When Rh2TaGa in I4/mmm is calculated with r²SCAN, the electric field gradient (EFG) Vzz at gallium nuclei is 2.15 ×10²¹ V/m², the ηQ(Ga) is 0.00, the magnitude of CQ(Ga) is 8.89 MHz and the highest zero-field quadrupole resonance frequency of the Ga nuclei is 4.45 MHz. We ran r²SCAN on Zr3Zn2Al3 in Cmcm and found that its electric field gradient (EFG) Vzz at zinc nuclei is 3.22 ×10²¹ V/m², its ηQ(Zn) is 0.43, its magnitude of CQ(Zn) is 9.49 MHz and its highest zero-field quadrupole resonance frequency of the Zn nuclei is 2.75 MHz. When Bi2MoO4(TeO3)2 in C2/c is calculated with r2SCAN+rVV10, the electric field gradient (EFG) Vzz at bismuth nuclei is -18.6 ×10²¹ V/m², the ηQ(Bi) is 0.37, the magnitude of CQ(Bi) is 190 MHz, the highest zero-field quadrupole resonance frequency of the Bi nuclei is 31.3 MHz, the electric field gradient (EFG) Vzz at molybdenum nuclei is -10.1 ×10²¹ V/m² and the ηQ(Mo) is 0.66. When Sr3RhAu2 in Pnma is calculated with r²SCAN, the electric field gradient (EFG) Vzz at rhodium nuclei is 5.31 ×10²¹ V/m². When Bi2Cu2Al2S3Cl8 in P6_3/m is calculated with r2SCAN+rVV10, the electric field gradient (EFG) Vzz at bismuth nuclei is -30.2 ×10²¹ V/m², the ηQ(Bi) is 0.00, the magnitude of CQ(Bi) is 309 MHz, the highest zero-field quadrupole resonance frequency of the Bi nuclei is 51.4 MHz, the electric field gradient (EFG) Vzz at aluminum nuclei is -1.45 ×10²¹ V/m² and the ηQ(Al) is 0.00. We ran r²SCAN on Y2Al2Sn in Cmmm and found that its electric field gradient (EFG) Vzz at tin nuclei is -17.3 ×10²¹ V/m² and its ηQ(Sn) is 0.17. When YMnPt6 in P4/mmm is calculated with r²SCAN, the electric field gradient (EFG) Vzz at yttrium nuclei is -0.52 ×10²¹ V/m², the ηQ(Y) is 0.00, the electric field gradient (EFG) Vzz at manganese nuclei is -0.27 ×10²¹ V/m², the ηQ(Mn) is 0.00, the magnitude of CQ(Mn) is 2.17 MHz and the highest zero-field quadrupole resonance frequency of the Mn nuclei is 0.652 MHz. When V5Ge in Cmmm is calculated with r²SCAN, the electric field gradient (EFG) Vzz at germanium nuclei is 4.85 ×10²¹ V/m², the ηQ(Ge) is 0.49, the magnitude of CQ(Ge) is 23.0 MHz and the highest zero-field quadrupole resonance frequency of the Ge nuclei is 3.76 MHz. We ran r²SCAN on NiPt in C2/m and found that its electric field gradient (EFG) Vzz at nickel nuclei is 2.36 ×10²¹ V/m², its magnitude of CQ(Ni) is 9.24 MHz and its highest zero-field quadrupole resonance frequency of the Ni nuclei is 4.63 MHz. When Na2Al(OH)4Cl in P4/nmm is calculated with r²SCAN, the electric field gradient (EFG) Vzz at sodium nuclei is 1.54 ×10²¹ V/m², the ηQ(Na) is 0.04, the magnitude of CQ(Na) is 3.88 MHz, the highest zero-field quadrupole resonance frequency of the Na nuclei is 1.94 MHz, the electric field gradient (EFG) Vzz at aluminum nuclei is 0.31 ×10²¹ V/m² and the ηQ(Al) is 0.00. When C18H24Br4I2S8 in C2/m is calculated with r2SCAN+rVV10, the electric field gradient (EFG) Vzz at iodine nuclei is 156 ×10²¹ V/m², the ηQ(I) is 0.03, the magnitude of CQ(I) is 2592 MHz, the highest zero-field quadrupole resonance frequency of the I nuclei is 777 MHz, the electric field gradient (EFG) Vzz at bromine nuclei is 45.0 ×10²¹ V/m² and the ηQ(Br) is 0.09. We ran r²SCAN on Y5Rh6In in Immm and found that its electric field gradient (EFG) Vzz at indium nuclei is -1.21 ×10²¹ V/m², its ηQ(In) is 0.67, its magnitude of CQ(In) is 22.6 MHz and its highest zero-field quadrupole resonance frequency of the In nuclei is 3.63 MHz. We ran r²SCAN on PdZnIn in I4/mmm and found that its electric field gradient (EFG) Vzz at palladium nuclei is 0.53 ×10²¹ V/m², its ηQ(Pd) is 0.00, its magnitude of CQ(Pd) is 8.42 MHz, its highest zero-field quadrupole resonance frequency of the Pd nuclei is 2.52 MHz, its electric field gradient (EFG) Vzz at zinc nuclei is -0.77 ×10²¹ V/m² and its ηQ(Zn) is 0.00. We ran r2SCAN+rVV10 on Ba8NiAg2 in C2/m and found that its electric field gradient (EFG) Vzz at nickel nuclei is -2.79 ×10²¹ V/m², its ηQ(Ni) is 0.36, its magnitude of CQ(Ni) is 10.9 MHz, its highest zero-field quadrupole resonance frequency of the Ni nuclei is 5.58 MHz, its electric field gradient (EFG) Vzz at silver nuclei is 5.94 ×10²¹ V/m² and its ηQ(Ag) is 0.02. We ran r²SCAN on BaAlGeH in P3m1 and found that its electric field gradient (EFG) Vzz at hydrogen nuclei is 0.51 ×10²¹ V/m², its ηQ(H) is 0.00, its magnitude of CQ(H) is 0.035 MHz and its highest zero-field quadrupole resonance frequency of the H nuclei is 0.026 MHz. When Sr2AgAu6Zn in C2/m is calculated with r²SCAN, the electric field gradient (EFG) Vzz at zinc nuclei is -6.95 ×10²¹ V/m², the ηQ(Zn) is 0.17, the magnitude of CQ(Zn) is 20.5 MHz and the highest zero-field quadrupole resonance frequency of the Zn nuclei is 6.12 MHz. We ran r²SCAN on Ca2MgPN in P4/mmm and found that its electric field gradient (EFG) Vzz at calcium nuclei is -8.61 ×10²¹ V/m², its ηQ(Ca) is 0.14, its magnitude of CQ(Ca) is 8.50 MHz, its highest zero-field quadrupole resonance frequency of the Ca nuclei is 1.82 MHz, its electric field gradient (EFG) Vzz at magnesium nuclei is -6.25 ×10²¹ V/m² and its ηQ(Mg) is 0.00. When BaLaAuTe3 in Pnma is calculated with r2SCAN+rVV10, the electric field gradient (EFG) Vzz at barium nuclei is 2.36 ×10²¹ V/m², the ηQ(Ba) is 0.74, the magnitude of CQ(Ba) is 13.4 MHz, the highest zero-field quadrupole resonance frequency of the Ba nuclei is 7.31 MHz, the electric field gradient (EFG) Vzz at lanthanum nuclei is 4.39 ×10²¹ V/m² and the ηQ(La) is 0.60. We ran r²SCAN on Sr2Pd4BiSb3 in P-4m2 and found that its electric field gradient (EFG) Vzz at strontium nuclei is 1.29 ×10²¹ V/m², its ηQ(Sr) is 0.18, its magnitude of CQ(Sr) is 9.54 MHz, its highest zero-field quadrupole resonance frequency of the Sr nuclei is 1.59 MHz, its electric field gradient (EFG) Vzz at bismuth nuclei is -54.2 ×10²¹ V/m² and its ηQ(Bi) is 0.00. When Ta4Nb2Zn3C3 in C2/c is calculated with r²SCAN, the electric field gradient (EFG) Vzz at niobium nuclei is 5.75 ×10²¹ V/m², the ηQ(Nb) is 0.06, the magnitude of CQ(Nb) is 44.5 MHz and the highest zero-field quadrupole resonance frequency of the Nb nuclei is 7.41 MHz. We ran r²SCAN on LaRhGa4Ge2 in P4/mmm and found that its electric field gradient (EFG) Vzz at lanthanum nuclei is 1.76 ×10²¹ V/m², its ηQ(La) is 0.00, its magnitude of CQ(La) is 8.79 MHz, its highest zero-field quadrupole resonance frequency of the La nuclei is 1.88 MHz, its electric field gradient (EFG) Vzz at rhodium nuclei is 0.59 ×10²¹ V/m² and its ηQ(Rh) is 0.00. We ran r2SCAN+rVV10 on FeO(O2)(SO4) in P-1 and found that its electric field gradient (EFG) Vzz at sulfur nuclei is -5.13 ×10²¹ V/m², its ηQ(S) is 0.24, its magnitude of CQ(S) is 8.61 MHz and its highest zero-field quadrupole resonance frequency of the S nuclei is 4.35 MHz. We ran r²SCAN on Li2C2O4 in P2_1/c and found that its electric field gradient (EFG) Vzz at lithium nuclei is 0.107 ×10²¹ V/m², its ηQ(Li) is 0.81, its magnitude of CQ(Li) is 0.104 MHz, its highest zero-field quadrupole resonance frequency of the Li nuclei is 0.057 MHz, its electric field gradient (EFG) Vzz at carbon nuclei is 3.95 ×10²¹ V/m² and its ηQ(C) is 0.30. We ran r2SCAN+rVV10 on BaSnSe2F in P4/nmm and found that its electric field gradient (EFG) Vzz at fluorine nuclei is 1.06 ×10²¹ V/m² and its ηQ(F) is 0.00.